Computed values

formula; symmetry; system; theory; result
MgPa2S5; Pbam; -; r²SCAN; "me*[001] 1.1 m_0; effective electron mass in the b direction 1.4 m_0; electron effective mass along a 2.4 m_0"
CuNi2Mn3(PO4)6; P1, no. 1; -; r²SCAN+U; saturation magnetic polarisation Js 0.23 T
Mg3Rh3Sn; R-3m, no. 166; -; r²SCAN; "width of the energy range where the principal components of Re ε differ in sign 0.00 eV; interband ε2 averaged over 800–2500 nm 27"
Ba4SrFeOs2O12; P4, no. 75; element: Sr; HSE06, harmonic; "HSE06 frequency of the softest zone-centre optic mode (negative when imaginary) 46 cm^-1; highest zone-centre mode wavenumber from HSE06 neglecting LO/TO splitting 851 cm^-1; HSE06 frequency of the lowest cell-doubling zone-boundary mode (imaginary modes shown as negative) 40 cm^-1; minimum phonon frequency ω_min from the HSE06 hybrid functional (negative if imaginary, otherwise 0) 0 cm^-1; maximum phonon frequency (HSE06) 854 cm^-1; average vibrational frequency calculated with the HSE06 hybrid functional 289 cm^-1"
Co3GeSi5; P-3m1; -; r²SCAN; "density 5.60 g/cc; formation energy with respect to competing phases 52 meV/atom; E_coh per atom 4.92 eV/atom; total DOS at the Fermi energy 0.33 per eV per atom"
CaZn2Ge2; P4/nmm; -; r²SCAN; "Vzz(Ca) 0.99 ×10²¹ V/m²; η of the EFG at Ca 0.00; absolute value of the nuclear quadrupole coupling constant of calcium 0.972 MHz; frequency of the uppermost Ca NQR line 0.208 MHz"
Fe4Pt15Cu; P4/mmm, no. 123; -; r²SCAN; magnitude of the spin contribution to the iron magnetic moment in the presence of SOC 3.58 μ_B
Ca3Ag2Zn4; C2/m, no. 12; -; r²SCAN; heat of formation -0.3 eV/atom